{"compound": "Pd8Ge", "space_group": "I4/mmm", "method": "r²SCAN", "nearest neighbours (Pd–Pd) [Å]": 2.70, "nearest neighbours (Pd–Ge) [Å]": 2.72}
{"compound": "CCuNb₃", "space_group": "No. 63", "method": "r²SCAN", "nearest neighbours (Nb–C) [Å]": 2.18, "nearest neighbours (Nb–Cu) [Å]": 2.60}